Simulation summary

HSE06 run on CaRh3GaGe in #187 finished: volume of the conventional unit cell (6 atoms) = 102.4 Å³